1. Ba1 Pd2 Zn2 (space group Fddd, no. 70): r2SCAN absorption of a small sphere in water (400 to 700 nm) 27 μm²/μm³, absorption of a small sphere in water (700 to 1350 nm) 5.9 μm²/μm³
2. Ga2 Ir1 Zr6 (space group P6̄2m, no. 189): r2SCAN absorption of a small sphere in water (400 to 700 nm) 14 μm²/μm³, absorption of a small sphere in water (700 to 1350 nm) 5.5 μm²/μm³
3. P1 Sc3 Se2 (space group Immm, no. 71): r2SCAN absorption of a small sphere in water (400 to 700 nm) 14 μm²/μm³, absorption of a small sphere in water (700 to 1350 nm) 20 μm²/μm³
4. La3 N6 Ta1 Y2 (space group C2/m, no. 12): r2SCAN absorption of a small sphere in water (400 to 700 nm) 10 μm²/μm³, absorption of a small sphere in water (700 to 1350 nm) 23 μm²/μm³
5. In2Sn7 (space group P-31m): r2SCAN absorption of a small sphere in water (400 to 700 nm) 4.5 μm²/μm³, absorption of a small sphere in water (700 to 1350 nm) 1.3 μm²/μm³
6. Y2ScPd9 (space group P4/mmm): r2SCAN absorption of a small sphere in water (400 to 700 nm) 8.1 μm²/μm³, absorption of a small sphere in water (700 to 1350 nm) 5.5 μm²/μm³
7. Pt3 Y4 Zn1 (space group Pmm2, no. 25): r2SCAN absorption of a small sphere in water (400 to 700 nm) 22 μm²/μm³, absorption of a small sphere in water (700 to 1350 nm) 5.7 μm²/μm³
8. Ni4 Zn1 (space group I4/m, no. 87): r2SCAN absorption of a small sphere in water (400 to 700 nm) 17 μm²/μm³, absorption of a small sphere in water (700 to 1350 nm) 3.5 μm²/μm³
9. B2 Ni2 Zr1 (space group I4/mmm, no. 139): r2SCAN absorption of a small sphere in water (400 to 700 nm) 21 μm²/μm³, absorption of a small sphere in water (700 to 1350 nm) 4.2 μm²/μm³
10. Sc4MgAgGa2 (space group R-3m): r2SCAN absorption of a small sphere in water (400 to 700 nm) 17 μm²/μm³, absorption of a small sphere in water (700 to 1350 nm) 4.6 μm²/μm³
11. As1 Cu5 Sn1 (space group P4/mmm, no. 123): r2SCAN absorption of a small sphere in water (400 to 700 nm) 17 μm²/μm³, absorption of a small sphere in water (700 to 1350 nm) 7.7 μm²/μm³
12. ErNiAl2 (space group Cmcm): r2SCAN absorption of a small sphere in water (400 to 700 nm) 17 μm²/μm³, absorption of a small sphere in water (700 to 1350 nm) 4.7 μm²/μm³
13. Ac1 Cu1 Sb2 (space group P4/nmm, no. 129): r2SCAN+rVV10 absorption of a small sphere in water (400 to 700 nm) 11 μm²/μm³, absorption of a small sphere in water (700 to 1350 nm) 8.3 μm²/μm³
14. Rh1 Ru1 V1 (space group P3m1, no. 156): r2SCAN absorption of a small sphere in water (400 to 700 nm) 5.9 μm²/μm³, absorption of a small sphere in water (700 to 1350 nm) 2.3 μm²/μm³
15. ZnIn (space group Pm-3m): r2SCAN absorption of a small sphere in water (400 to 700 nm) 1.2 μm²/μm³, absorption of a small sphere in water (700 to 1350 nm) 0.25 μm²/μm³
16. In1 Mg1 Ni4 (space group F4̄3m, no. 216): r2SCAN absorption of a small sphere in water (400 to 700 nm) 26 μm²/μm³, absorption of a small sphere in water (700 to 1350 nm) 4.1 μm²/μm³
17. Ca2ScPt3Si4 (space group P-4m2): r2SCAN absorption of a small sphere in water (400 to 700 nm) 21 μm²/μm³, absorption of a small sphere in water (700 to 1350 nm) 7.7 μm²/μm³
18. Au1 Cu2 Se4 Sn1 (space group I4̄2m, no. 121): r2SCAN absorption of a small sphere in water (400 to 700 nm) 13 μm²/μm³, absorption of a small sphere in water (700 to 1350 nm) 12 μm²/μm³
19. Ca1 Hf1 Mg14 (space group P4/mmm, no. 123): r2SCAN absorption of a small sphere in water (400 to 700 nm) 11 μm²/μm³, absorption of a small sphere in water (700 to 1350 nm) 2.6 μm²/μm³
20. Fe1 Ir2 Si1 (space group P4/mmm, no. 123): r2SCAN absorption of a small sphere in water (400 to 700 nm) 13 μm²/μm³, absorption of a small sphere in water (700 to 1350 nm) 5.7 μm²/μm³
21. Ca5Mg4Zn (space group P4/mmm): r2SCAN absorption of a small sphere in water (400 to 700 nm) 34 μm²/μm³, absorption of a small sphere in water (700 to 1350 nm) 7.7 μm²/μm³
22. C1 Pt1 Ru1 Y2 (space group P4/mmm, no. 123): r2SCAN absorption of a small sphere in water (400 to 700 nm) 24 μm²/μm³, absorption of a small sphere in water (700 to 1350 nm) 6.8 μm²/μm³
23. Ga3 Sc4 Zn1 (space group R3̄m, no. 166): r2SCAN absorption of a small sphere in water (400 to 700 nm) 13 μm²/μm³, absorption of a small sphere in water (700 to 1350 nm) 3.0 μm²/μm³
24. Au1 Rh1 Zr2 (space group P4/mmm, no. 123): r2SCAN absorption of a small sphere in water (400 to 700 nm) 23 μm²/μm³, absorption of a small sphere in water (700 to 1350 nm) 3.6 μm²/μm³